First-principles data

At the r²SCAN level, YCd [Cmcm] shows a ρ of 6.23 g cm⁻³, a signed distance to the hull of all other phases (positive above) of 56 meV per atom, an atomisation energy per atom of 2.93 eV atom⁻¹ and a density of states at the Fermi level of 0.72 per eV per atom.
According to r²SCAN, Mo₂MnSi₂ [P4/mbm] has a ρ of 7.17 g cm⁻³, an atomisation energy per atom of 5.14 eV atom⁻¹ and a density of states at the Fermi level of 0.236 per eV per atom.
According to r2SCAN+U, FeO₂ [P3̄1m] has a ρ of 5.00 g cm⁻³, a signed distance to the hull of all other phases (positive above) of 214 meV per atom and a density of states at the Fermi level of 0.28 per eV per atom.
According to r²SCAN, HfCu₂Si₂ [I4/mmm] has a ρ of 8.57 g cm⁻³ and a density of states at the Fermi level of 0.17 per eV per atom.
According to r2SCAN+U, MgFe₃O₅ [Cmcm] has a ρ of 5.03 g cm⁻³.
According to r²SCAN, SrZn₂Si₂ [I4/mmm] has a ρ of 4.80 g cm⁻³, an atomisation energy per atom of 3.18 eV atom⁻¹ and a density of states at the Fermi level of 0.155 per eV per atom.
According to r2SCAN+rVV10, AlBiPo [R-3m] has a ρ of 7.02 g cm⁻³, a signed distance to the hull of all other phases (positive above) of 39 meV per atom, an atomisation energy per atom of 3.02 eV atom⁻¹ and a density of states at the Fermi level of 0.01 per eV per atom.
At the r²SCAN level, AcSF [P4/nmm] shows a ρ of 7.31 g cm⁻³, a signed distance to the hull of all other phases (positive above) of -69 meV per atom and an atomisation energy per atom of 5.97 eV atom⁻¹.
At the r2SCAN+U level, LiCo₂TeO₆ [R3] shows a ρ of 5.73 g cm⁻³ and a signed distance to the hull of all other phases (positive above) of -8 meV per atom.
At the r²SCAN level, Au₄Zn [Imma] shows a ρ of 13.04 g cm⁻³, an atomisation energy per atom of 2.90 eV atom⁻¹ and a density of states at the Fermi level of 0.261 per eV per atom.
At the r2SCAN+U level, SrCr4O6 [P21/m] shows a ρ of 4.86 g cm⁻³, a signed distance to the hull of all other phases (positive above) of 48 meV per atom and a density of states at the Fermi level of 0.03 per eV per atom.
According to r²SCAN, SrAu₂Al₂ [P4/nmm] has a ρ of 8.38 g cm⁻³, a signed distance to the hull of all other phases (positive above) of 8 meV per atom, an atomisation energy per atom of 3.86 eV atom⁻¹ and a density of states at the Fermi level of 0.45 per eV per atom.
According to r²SCAN, IrGeAs₃ [P2₁] has a ρ of 8.57 g cm⁻³ and an atomisation energy per atom of 4.19 eV atom⁻¹.
According to r2SCAN+U, FeSbOF₆ [Cc] has a ρ of 3.72 g cm⁻³ and a signed distance to the hull of all other phases (positive above) of 25 meV per atom.
According to r2SCAN+rVV10, CsZnPS4 [I-4] has a ρ of 3.16 g cm⁻³ and a signed distance to the hull of all other phases (positive above) of 16 meV per atom.
According to GGA-PBE, Cs2CuAlCl6 [C2] has a ρ of 2.26 g cm⁻³ and an atomisation energy per atom of 3.32 eV atom⁻¹.
At the GGA-PBEsol level, PdTl5Pb2 [I4/m] shows a ρ of 11.83 g cm⁻³ and a density of states at the Fermi level of 0.48 per eV per atom.
According to r²SCAN, PbPtF₈ [C2] has a ρ of 6.89 g cm⁻³, a signed distance to the hull of all other phases (positive above) of 26 meV per atom and an atomisation energy per atom of 3.28 eV atom⁻¹.
At the r2SCAN+rVV10 level, Al₃V(OH)₁₂ [R3̄] shows a ρ of 2.86 g cm⁻³, a signed distance to the hull of all other phases (positive above) of 4 meV per atom and an atomisation energy per atom of 4.66 eV atom⁻¹.
At the r²SCAN level, C14 MoBe2 [P63/mmc] shows a ρ of 6.09 g cm⁻³, a signed distance to the hull of all other phases (positive above) of -108 meV per atom, an atomisation energy per atom of 4.74 eV atom⁻¹ and a density of states at the Fermi level of 0.32 per eV per atom. Experimentally, it has a density of 6.058 g/cm³ (X-ray density).
According to r²SCAN, alpha-SnSe has a ρ of 5.79 g cm⁻³ and an atomisation energy per atom of 3.33 eV atom⁻¹. Experimentally, SnSe (Pnma) has a density of 6.179 g/cm³ and a cohesive energy of 619 kJ/mol, or 3.21 eV per atom (heats of formation).
According to rev-vdW-DF2, LiBiO₂ [Cc] has a ρ of 7.18 g cm⁻³ and a signed distance to the hull of all other phases (positive above) of 113 meV per atom.
At the r2SCAN+U level, LaMn3Cr4O12 [Im-3] shows a ρ of 5.75 g cm⁻³ and a signed distance to the hull of all other phases (positive above) of -29 meV per atom.
At the r²SCAN level, ScAlN₂ [R3̄m] shows a ρ of 4.23 g cm⁻³, a signed distance to the hull of all other phases (positive above) of 182 meV per atom and an atomisation energy per atom of 6.02 eV atom⁻¹.